{"formula": "MgSe0.375Te0.625/ZnTe on ZnTe(001)", "xc": "HSE06 + spin-orbit coupling", "conduction band lineup (ZnTe measured from MgSe0.375Te0.625) [eV]": 0.028, "calculated Eg(MgSe0.375Te0.625) [eV]": 2.728, "calculated Eg(ZnTe) [eV]": 1.989}